Simulation summary

1. AgCu₆In (P6̄m2): hybrid DFT (HSE06) softest optical mode frequency at q = 0 (negative if unstable) 67.99 cm^-1
2. RhAuCu₄ (F4̄3m): DFT (PBEsol) softest optical mode frequency at q = 0 (negative if unstable) 64.36 cm^-1, λep 0.215, mean free path of electrons at 300 K 15.10 nm
3. BeZnGe2N4 (I-4): PET-OMat-S (machine-learned potential) softest optical mode frequency at q = 0 (negative if unstable) 190.7 cm^-1, direction-averaged lattice contribution to the thermal conductivity at 300 K 41.85 W m⁻¹ K⁻¹, κ_lat ⊥ c at 300 K 40.64 W m⁻¹ K⁻¹, lattice thermal conductivity κL along c at 300 K 44.27 W m⁻¹ K⁻¹, directionally averaged lattice thermal conductivity at 300 K without isotope scattering 49.11 W m⁻¹ K⁻¹
4. B19 MoRh (Pmma), +2.4% [010] uniaxial strain: HISS softest optical mode frequency at q = 0 (negative if unstable) -119.8 cm^-1
5. Au₂HgGeTe₄ (I4̄2m), +1% [100] uniaxial strain, lateral dimensions fixed: DFT (PBEsol) softest optical mode frequency at q = 0 (negative if unstable) 20.10 cm^-1
6. In₂Al₅P₃As₄ (R3m): DFT (PBEsol) softest optical mode frequency at q = 0 (negative if unstable) 32.74 cm^-1
7. La2Ir3Ga (R-3m): PET-OMat-S (machine-learned potential) softest optical mode frequency at q = 0 (negative if unstable) 58.95 cm^-1
8. BaAsF (Cmcm), biaxial ε∥ = -1%, (001) plane: PET-MAD-S 1.6 (machine-learned potential) softest optical mode frequency at q = 0 (negative if unstable) 75.85 cm^-1
9. MgPb3Se3Te (R3m): DFT (LDA) softest optical mode frequency at q = 0 (negative if unstable) 32.24 cm^-1
10. Ga2Al3P4As (Imm2), at 2 GPa: PET-OMAD-S (machine-learned potential) softest optical mode frequency at q = 0 (negative if unstable) 70.20 cm^-1
11. CsKS (R3̄m): DFT (LDA) softest optical mode frequency at q = 0 (negative if unstable) 45.79 cm^-1
12. C₄H₆N₄O₄ (R3̄): r²SCAN+D3(BJ) softest optical mode frequency at q = 0 (negative if unstable) 45.10 cm^-1
13. Ti₂AlAg (P4/mmm): EAM (force field) softest optical mode frequency at q = 0 (negative if unstable) 129.9 cm^-1
14. CaLa₂SnN (P4/mmm): DFT (PBEsol) softest optical mode frequency at q = 0 (negative if unstable) 86.31 cm^-1
15. TiTa7 (P4/mmm), on the lattice of TiMo7: DFT (r2SCAN) softest optical mode frequency at q = 0 (negative if unstable) 99.10 cm^-1
16. PdPtSi (F4̄3m): DFT (LDA) softest optical mode frequency at q = 0 (negative if unstable) 187.1 cm^-1
17. Mn₂Au₃ (I4/mmm): MACE-MPA-0 (machine-learned potential) softest optical mode frequency at q = 0 (negative if unstable) 56.35 cm^-1
18. Ge5Si2C (P3m1), +1.5% uniaxial strain along [11-20], other dimensions held: SevenNet-0 (machine-learned potential) softest optical mode frequency at q = 0 (negative if unstable) 51.43 cm^-1
19. MgO (P4₂/mnm), -0.5% [110] uniaxial strain: DFT (r2SCAN) (remark: doubtful: differences from other cells or methods may come from unequal k-meshes, smearings or other settings) softest optical mode frequency at q = 0 (negative if unstable) 127.2 cm^-1
20. D023 Pd₃In, +2% [001] uniaxial strain: DFT (PBEsol) softest optical mode frequency at q = 0 (negative if unstable) 100.1 cm^-1
21. Zn₂SeTe (P3m1): DFT (PBEsol) softest optical mode frequency at q = 0 (negative if unstable) 27.73 cm^-1
22. AlInSbBi (Pmm2), -2.4% biaxial strain in the (010) plane: DFT (PBEsol) softest optical mode frequency at q = 0 (negative if unstable) 26.25 cm^-1
23. Ba2TlSbO6 (I4/m): hybrid DFT (HSE06) softest optical mode frequency at q = 0 (negative if unstable) 29.02 cm^-1
24. Cs3At2IBr3Cl3 (Cm): DFT (PBEsol) softest optical mode frequency at q = 0 (negative if unstable) 28.28 cm^-1, mean clamped-ion dielectric constant 3.778, n_avg (long-wavelength limit, mean over directions) 1.944
25. ZnPb₂Sn₂Te₅ (Imm2): DFT (r2SCAN) softest optical mode frequency at q = 0 (negative if unstable) -99.95 cm^-1
26. scrutinyite (PbO₂): DFT (PBEsol) softest optical mode frequency at q = 0 (negative if unstable) 77.72 cm^-1
27. Na₂ScO₆Cl (R3̄): DFT (r2SCAN) softest optical mode frequency at q = 0 (negative if unstable) 80.98 cm^-1
28. Pb₂SrS₃ (Immm): PET-MAD-S 1.6 (machine-learned potential) softest optical mode frequency at q = 0 (negative if unstable) 30.63 cm^-1
29. Pt3Pd (I4/mmm), +3% biaxial strain in the (001) plane: DFT (r2SCAN) softest optical mode frequency at q = 0 (negative if unstable) 110.5 cm^-1
30. Ru₂Ga₃ (I4/mmm): MACE-MPA-0 (machine-learned potential) softest optical mode frequency at q = 0 (negative if unstable) 96.30 cm^-1
31. RhScBr₆ (C2): r²SCAN+D3(BJ) softest optical mode frequency at q = 0 (negative if unstable) 63.66 cm^-1
32. BaLaNO (R3m): hybrid DFT (HSE06) softest optical mode frequency at q = 0 (negative if unstable) 57.31 cm^-1